r²SCAN+rVV10 gives CaLaNi4 (F-43m) a unit cell volume (Z = 4) of 368.9 Å³. SCAN+rVV10 gives HfZr₂Ir₆Pt₃ (C2/m) a unit cell volume of 360.5 Å³ and a number of atoms in the cell of 24. r2SCAN predicts that stumpflite (PtSb) has a unit cell volume (Z = 2) of 83.60 Å³ and a volume per atom of 20.90 Å³. r²SCAN+rVV10 predicts that Th₃AsN₃ (R3m) has a unit cell volume (hexagonal axes, 21 atoms) of 407.0 Å³. r²SCAN+rVV10 gives SnCl₄·3H₂O (P2₁/c) a unit cell volume (56 atoms) of 803.6 Å³. PBE gives NaCl (P6₃/mmc) a unit cell volume of 94.04 Å³ and a number of atoms in the cell of 4. r2SCAN gives Zr5In2Sn (I4/mmm) a unit cell volume (16 atoms) of 354.8 Å³. PET-OMat-S+D3(BJ) (machine-learned potential) predicts that SbAsTe₃ (P2₁/m) has a unit cell volume (10 atoms) of 305.4 Å³ and a volume per atom of 30.54 Å³. r2SCAN gives AgMg₂InS₄ (Cm) a unit cell volume of 376.5 Å³, a number of formula units Z of 2 and a volume per atom of 23.53 Å³. PBEsol predicts that CsAgF3 (I4/mcm) has a unit cell volume of 343.1 Å³ and a number of atoms in the cell of 20. r2SCAN gives V₇Pd (I4/mmm) a unit cell volume of 213.6 Å³, a number of atoms in the cell of 16 and a volume per atom of 13.35 Å³. LDA predicts that Cs2PbSeSO8 (R3m) has a unit cell volume (hexagonal axes) of 634.9 Å³ and a number of atoms in the cell of 39.